At the r²SCAN level, BaGeIrO6 [P312] shows an ab-plane hole mass of 6.7 mₑ and a hole effective mass along the c axis of 23 mₑ.
At the r²SCAN level, Zr2Ru6C [Fm-3m] shows an enthalpy of formation of -0.34 eV/atom.